Simulation summary

Q: What does r2SCAN+rVV10 give for InSb3Se6 (space group P21/m)?
A: The volume of the conventional unit cell is 551.2 Å³, the number of formula units Z is 2 and the volume per atom is 27.56 Å³.

Q: What does PBEsol give for Ga3Pt2 (space group P-3m1)?
A: The volume of the conventional unit cell is 81.39 Å³ and the number of atoms in the cell is 5.